Crystal; Space group; Functional; Result; experimental value
tetragonal Ti₅Pd₄P₄; I4/m, no. 87; r2SCAN; "modulus of rigidity 75.8 GPa; Young's modulus E 199 GPa; negative ratio of transverse to axial strain 0.31; density 6.96 g cm⁻³; bulk modulus B 176 GPa; universal elastic anisotropy (AU) 0.58"; -
monoclinic FeV₃O₈; Cm, no. 8; r²SCAN+U; "modulus of rigidity 64.7 GPa; Young's modulus E 170 GPa; negative ratio of transverse to axial strain 0.32; density 4.04 g cm⁻³; bulk modulus B 154 GPa; universal elastic anisotropy (AU) 0.38"; -
orthorhombic In₄Te₃; Pnnm, no. 58; r²SCAN+rVV10; "modulus of rigidity 17.6 GPa; Young's modulus E 44.3 GPa; negative ratio of transverse to axial strain 0.26; density 6.22 g cm⁻³; bulk modulus B 29.6 GPa; universal elastic anisotropy (AU) 1.2"; -
BaCr(PO4)2; P-3; r²SCAN+U; "modulus of rigidity 34.4 GPa; Young's modulus E 86.6 GPa; negative ratio of transverse to axial strain 0.26; density 4.09 g cm⁻³; bulk modulus B 59.6 GPa; universal elastic anisotropy (AU) 1.0"; -
trigonal La₃AuIn₂; P3̄m1, no. 164; r2SCAN; "modulus of rigidity 9 GPa; Young's modulus E 25 GPa"; -
La8Sn5Sb; I-4; r2SCAN; "modulus of rigidity 27.0 GPa; Young's modulus E 68.7 GPa; negative ratio of transverse to axial strain 0.27; density 6.40 g cm⁻³; bulk modulus B 50.0 GPa; universal elastic anisotropy (AU) 0.18"; -
tetragonal AgAu₉In₂; P4/mmm, no. 123; r2SCAN; "modulus of rigidity 14.7 GPa; Young's modulus E 42.6 GPa; negative ratio of transverse to axial strain 0.45; density 16.2 g cm⁻³; bulk modulus B 132 GPa; universal elastic anisotropy (AU) 0.69"; -
trigonal CrTiAsO₆; P3̄1c, no. 163; r²SCAN+U; "modulus of rigidity 121 GPa; Young's modulus E 304 GPa; negative ratio of transverse to axial strain 0.26; density 5.09 g cm⁻³; bulk modulus B 205 GPa; universal elastic anisotropy (AU) 0.17"; -
tetragonal La₂Ir₃PdAl₄; P4̄m2, no. 115; r2SCAN; "modulus of rigidity 32.3 GPa; Young's modulus E 89.5 GPa; negative ratio of transverse to axial strain 0.39; density 9.34 g cm⁻³; bulk modulus B 130 GPa; universal elastic anisotropy (AU) 0.19"; -
cubic PuB₁₂; Fm3̄m, no. 225; r2SCAN; "modulus of rigidity 226 GPa; Young's modulus E 507 GPa; negative ratio of transverse to axial strain 0.12; density 5.94 g cm⁻³; bulk modulus B 224 GPa; universal elastic anisotropy (AU) 0.13"; density 5.842 g/cm³ (fcc)
orthorhombic Sc₃Mg₄Al; Immm, no. 71; PBEsol; "modulus of rigidity 31 GPa; Young's modulus E 77 GPa"; -
tetragonal Zr₃Ni₄Sb₄; I4̄2m, no. 121; r2SCAN; "modulus of rigidity 68.7 GPa; Young's modulus E 172 GPa; negative ratio of transverse to axial strain 0.25; density 7.47 g cm⁻³; bulk modulus B 117 GPa; universal elastic anisotropy (AU) 0.04"; -
triclinic C₃₄H₃₂CoN₆O₆; P1̄, no. 2; r²SCAN+rVV10; "modulus of rigidity 7.3 GPa; Young's modulus E 19.2 GPa; negative ratio of transverse to axial strain 0.32; density 1.54 g cm⁻³; bulk modulus B 15.3 GPa; universal elastic anisotropy (AU) 4.9"; -
MoFe₂ Laves phase; -; r2SCAN; "modulus of rigidity 107 GPa; Young's modulus E 273 GPa; negative ratio of transverse to axial strain 0.28; density 8.81 g cm⁻³; bulk modulus B 203 GPa; universal elastic anisotropy (AU) 0.02"; -
triclinic C₁₄H₈AgN₃O₃; P1̄, no. 2; r²SCAN+rVV10; "modulus of rigidity 5.7 GPa; Young's modulus E 15.2 GPa; negative ratio of transverse to axial strain 0.33; density 1.96 g cm⁻³; bulk modulus B 13.8 GPa; universal elastic anisotropy (AU) 7.6"; -
monoclinic DyPt₈P₂; C2/m, no. 12; r2SCAN; "modulus of rigidity 53 GPa; Young's modulus E 146 GPa"; -
Y2Cu2Ag; P4/mbm; r²SCAN+rVV10; "modulus of rigidity 16 GPa; Young's modulus E 45 GPa"; -
Ti5Pd4In; Pmmm; r2SCAN; "modulus of rigidity 55.1 GPa; Young's modulus E 147 GPa; negative ratio of transverse to axial strain 0.33; density 8.01 g cm⁻³; bulk modulus B 145 GPa; universal elastic anisotropy (AU) 1.2"; -
tetragonal Ba₃Sc₂F₁₂; P4/mbm, no. 127; r2SCAN; "modulus of rigidity 30 GPa; Young's modulus E 77 GPa"; -
rhombohedral Rb₆Ti₇Te₁₄; R3, no. 146; r2SCAN; "modulus of rigidity 17 GPa; Young's modulus E 42 GPa"; -
triclinic EuSi₂O₂N₂; P1, no. 1; r2SCAN; "modulus of rigidity 69.0 GPa; Young's modulus E 173 GPa; negative ratio of transverse to axial strain 0.25; density 4.94 g cm⁻³; bulk modulus B 115 GPa; universal elastic anisotropy (AU) 0.75"; -
trigonal MgRh₃In₂; P3̄m1, no. 164; r2SCAN; "modulus of rigidity 78.8 GPa; Young's modulus E 203 GPa; negative ratio of transverse to axial strain 0.29; density 9.81 g cm⁻³; bulk modulus B 160 GPa; universal elastic anisotropy (AU) 0.23"; -
MoO₃-II; P2₁/m, no. 11; r²SCAN+rVV10; "modulus of rigidity 49.1 GPa; Young's modulus E 116 GPa; negative ratio of transverse to axial strain 0.18; density 4.84 g cm⁻³; bulk modulus B 41.2 GPa; universal elastic anisotropy (AU) 2.8"; MoO3 (molybdite, Pnma): density 4.72 g/cm³ (calculated from X-ray cell)
monoclinic AgIn(HPO₄)₂; P2₁/c, no. 14; r2SCAN; "modulus of rigidity 28.7 GPa; Young's modulus E 76.1 GPa; negative ratio of transverse to axial strain 0.32; density 4.29 g cm⁻³; bulk modulus B 68.6 GPa; universal elastic anisotropy (AU) 1.2"; -